At the r²SCAN level, Co2H in Pn-3m shows a net moment of 1.02 μB/atom.
According to r²SCAN, Rb3CeF6 in Fm-3m has a net moment of 0.10 μB/atom.
According to GGA-PBE, Pb2SnF6 in P-1 has a net moment of 0.00 μB/atom.
According to r²SCAN, Li2Mn2OTe2 in Cmcm has a net moment of 0.00 μB/atom.
At the r²SCAN level, CaBrCl in Pmn2_1 shows a net moment of 0.00 μB/atom.
At the r2SCAN+rVV10 level, AuPO4 in C2/c shows a net moment of 0.00 μB/atom.
According to r2SCAN+U, LuFe4Hf3O12 in Cmcm has a net moment of 0.00 μB/atom.
At the r²SCAN level, Mg2Cu4ZnPb in P6_3/mmc shows a net moment of 0.00 μB/atom.
According to HSE06, Th2N2S in P-3m1 has a net moment of 0.00 μB/atom.
At the r²SCAN level, LaAuAl in Pnma shows a net moment of 0.00 μB/atom.
According to r2SCAN+rVV10, CaSi5P5F2 in R3m has a net moment of 0.00 μB/atom.
At the HSE06 level, K2Al2Sb2O7 in P-3m1 shows a net moment of 0.00 μB/atom.
According to GGA-PBE, HfTa2IrGe in P4/nmm has a net moment of 0.00 μB/atom.
According to r²SCAN, Ra2LaTaO6 in C2/m has a net moment of 0.00 μB/atom.
At the GGA-PBE level, monoclinic Ga2O3 shows a net moment of 0.00 μB/atom.
According to GGA-PBE, CoPtNi in Imm2 has a net moment of 0.97 μB/atom.
According to r²SCAN, Na2LiN in Fm-3m has a net moment of 0.00 μB/atom.
According to r2SCAN+U, La2MnMoO6 in P2_1/c (remark: the magnetic order is undecided) has a net moment of 0.30 μB/atom.
At the r2SCAN+D4 level, N3O5F in P1 shows a net moment of 0.00 μB/atom.
According to r2SCAN+rVV10, Sr2SnSe3 in Imm2 has a net moment of 0.00 μB/atom.
According to r2SCAN+rVV10, CdAs in Pbca has a net moment of 0.00 μB/atom.
At the r2SCAN+rVV10 level, K2SiAs2 in Ibam shows a net moment of 0.00 μB/atom.
According to GGA-PBE, a B2 FeCo(110) slab in Pm-3m (film 16.1 angstroms in thickness) has a net moment of 2.27 μB/atom.
According to r²SCAN, KTbS2 in R-3m (remark: 4f moments left out) has a net moment of 0.00 μB/atom.
According to r2SCAN+rVV10, Na2PdCl6 in Fm-3m has a net moment of 0.00 μB/atom.
According to r2SCAN+rVV10, CsGeI3 in Pmn2_1 has a net moment of 0.00 μB/atom.
At the r²SCAN level, K2Cd(N3)4 in C2 shows a net moment of 0.00 μB/atom.
According to r²SCAN, Cs4Na3Ac7O14 in R-3m has a net moment of 0.00 μB/atom.
According to r2SCAN+rVV10, Ra2CaCl6 in P-62m has a net moment of 0.00 μB/atom.
According to r²SCAN, Sc2Rh3Si5 in C2/c has a net moment of 0.00 μB/atom.
According to optB86b-vdW, ZnRe2O8 in P-3m1 has a net moment of 0.00 μB/atom.
According to optB86b-vdW, KPb2Se2Br in I4/mmm has a net moment of 0.00 μB/atom.